First-principles data

When BiMoN3 (bismuth molybdenum nitride) (Cmcm) is calculated with AM05, the volume of the conventional unit cell (20 atoms) is 283.8 Å³.

When Cu2SSe (P-6m2) is calculated with MACE-MPA-0 (machine-learned potential), the volume of the conventional unit cell is 64.11 Å³ and the number of formula units Z is 1.

We ran PBEsol on RhPtCu6 (P-6m2) and found that its volume of the conventional unit cell is 97.49 Å³ and its number of formula units Z is 1.

We ran PBE on W6CoIr (Pm-3) and found that its volume of the conventional unit cell is 123.2 Å³ and its number of atoms in the cell is 8.

We ran r²SCAN on ferroelectric LiTaO3 and found that its volume of the conventional unit cell (hexagonal axes) is 315.7 Å³ and its number of formula units Z is 6.

We ran LDA on LiGe2N3 (Cmc2_1) and found that its volume of the conventional unit cell is 262.9 Å³ and its number of formula units Z is 4.

We ran revPBE+D3(BJ) on Al2PBi (R-3m) and found that its volume of the conventional unit cell (hexagonal axes) is 235.8 Å³ and its number of formula units Z is 3.

When CsBeAlTe3 (cesium beryllium aluminum telluride) (C2/c) is calculated with r2SCAN+rVV10, the volume of the conventional unit cell (96 atoms) is 3179 Å³.